{"compound": "Tl₈K₂Se₅", "space_group": "P1, #1", "method": "r2SCAN+rVV10", "unit cell volume (15 atoms) [Å³]": 469.2}
{"compound": "orthorhombic GaScSr₂O₅", "method": "DFT-r2SCAN", "volume of the conventional unit cell (Z = 4) [Å³]": 510.5}
{"compound": "CuCoW₂Nb₄", "space_group": "R3̄m, #166", "method": "MACE-MPA-0 (machine-learned potential)", "volume of the unit cell (hexagonal axes, Z = 3) [Å³]": 384.9}
{"compound": "antigorite (Mg₄₈Si₃₄O₁₄₇H₆₂)", "method": "B3LYP", "unit cell volume [Å³]": 3009, "number of atoms in the cell": 291}